DFT results

Within r2SCAN+rVV10 with HSE06 band edges, interstitial Li in ThCl4 (space group I41/amd) (in the growth that favours it most) (remark: further charges may be stable) is found to have a defect formation energy of the +1 charge state for EF at the valence band edge of -3.87 eV and a defect formation energy of the 0 charge state for EF at the valence band edge of 0.50 eV.